Computed values

Co<sub>3</sub>F<sub>8</sub> in C2/m, no. 12, start: HSE06 by DFT (HSE06) -> band gap of the HSE06 run from which G0W0 starts 2.15 eV